Calculated properties

1. monoclinic O$_{6}$OsScSr$_{2}$ (P2$_{1}$/c): r²SCAN+rVV10 density 6.65 g/cm³, energy above competing phases -104 meV/atom, cohesive energy 6.23 eV/atom